Calculated properties

With r²SCAN with the coupling to phonons, we obtain for HfZr5Zn4 (P4mm, No. 99) a Sommerfeld constant γ from r2SCAN of 17.19 mJ/(mol K²).
Calculations on Cu14GaGe (Amm2) with r²SCAN with the coupling to phonons yield a Sommerfeld constant γ from r2SCAN of 14.72 mJ/(mol K²).
With r²SCAN with the coupling to phonons, we obtain for CuIn2Se4 (Fd-3m) a Sommerfeld constant γ from r2SCAN of 10.27 mJ/(mol K²).
With r²SCAN with the coupling to phonons, we obtain for inverse perovskite Sm3InN a Sommerfeld constant γ from r2SCAN of 5.27 mJ/(mol K²).
Calculations on Ge2Mo2N5 (P63/mmc, No. 194) with r²SCAN with the coupling to phonons yield a Sommerfeld constant γ from r2SCAN of 3.56 mJ/(mol K²).
Calculations on K2Na2Ta3WO12 (R3m, No. 160) with r²SCAN with the coupling to phonons yield a Sommerfeld constant γ from r2SCAN of 9.84 mJ/(mol K²).